| Crystal | Symmetry | System | Functional | Result |
|---|---|---|---|---|
| Ce4N2Se3 | C2/c | for T = 600 K | r²SCAN | lattice thermal conductivity within one 100 nm grain (a) 0.90 W/(m K); lattice thermal conductivity within one 100 nm grain (b) 1.1 W/(m K); lattice thermal conductivity within one 100 nm grain (c) 0.94 W/(m K) |
| HoO4N | Pcca | - | r2SCAN+rVV10 | nearest neighbours (N–O) 1.19 Å; nearest neighbours (Ho–O) 2.18 Å |
| Gd2B | R-3m | - | SevenNet-l3i5 (machine-learned potential) | volume 25.2 Å³ per atom |
| In3CuPd2La3 | P-62m | - | r²SCAN | phonon-limited resistivity at 300 K 50.0 μΩ cm |
| Ga2RhGe | Cmcm | - | r²SCAN | unscreened plasma energy of free electrons 3.82 eV; least unscreened plasma energy over polarisations 2.86 eV; lowest plasmon 16.92 eV; plasmonic quality −ε1/ε2 at 633 nm 0.05; sunlight absorbed by an opaque piece 41 %; daylight through a 10 nm film 17 % |
| HgCuNa2Cl6 | P1 | - | r2SCAN+rVV10 shifted to the HSE06 gap | refractive index at 589 nm (at 56° from b) 1.83; refractive index at 589 nm (at 42° from a) 1.94; refractive index at 589 nm (at 27° from c) 1.97 |
| La4AsPCl4 | C2/m | - | r2SCAN+D3(BJ) | density 4.601 g/cm³; mean distance to the nearest neighbour 2.948 Å; lattice constant a 19.87 Å; lattice constant b 4.260 Å; lattice constant c 7.375 Å; β of the conventional cell 111.8 ° |
| Al4CuCo3 | P2/m | (110) surface, 11.5 Å thin film | r2SCAN+rVV10 | work function 4.64 eV |
| PtAu3Al4 | R3 | (3-1-21) surface | r²SCAN | surface energy 0.90 J/m² |
| B11 AgTi | P4/nmm | - | r²SCAN | unscreened plasma energy of free electrons 4.37 eV; least unscreened plasma energy over polarisations 3.41 eV; lowest plasmon 10.26 eV; plasmonic quality −ε1/ε2 at 633 nm 0.21; sunlight absorbed by an opaque piece 39 %; daylight through a 10 nm film 18 % |
| GaZr2N | P6_3/mmc | - | r²SCAN | density 6.86 g/cm³; energy above competing phases 70 meV/atom; cohesive energy 6.01 eV/atom; states at Fermi level 0.34 per eV per atom |
| Na3AuS2 | R-3c | - | r²SCAN | rms displacement at 298 K (Na, c) 0.144 Å; rms displacement at 298 K (Na, perpendicular to c) 0.145 Å; rms displacement at 298 K (Au, c) 0.102 Å; rms displacement at 298 K (Au, perpendicular to c) 0.128 Å; rms displacement at 298 K (S, c) 0.103 Å; rms displacement at 298 K (S, perpendicular to c) 0.135 Å |
| AuRbPo | Cmcm | - | r2SCAN+rVV10 | formation energy -0.54 eV per atom |
| AlPoI | Pnma | - | G₀W₀@r2SCAN (with r2SCAN's spin-orbit coupling added) | computed least direct gap by G0W0 with spin-orbit coupling 2.74 eV; computed excess of the least direct gap over the band gap by G0W0 with spin-orbit coupling 0.00 eV |
| LiBr(100)/Na3AgO2(001) interface | - | - | r2SCAN+rVV10 | work of separation 0.603 J/m²; shortest distance across 1.91 Å; interface dipole 2.74 eV |
| CoFeAlO4 | P4122 | - | r2SCAN+U | elastic constant (C11) 332 GPa; elastic constant (C12) 99.7 GPa; elastic constant (C13) 160 GPa; elastic constant (C33) 263 GPa; elastic constant (C44) 116 GPa; elastic constant (C66) 54.1 GPa |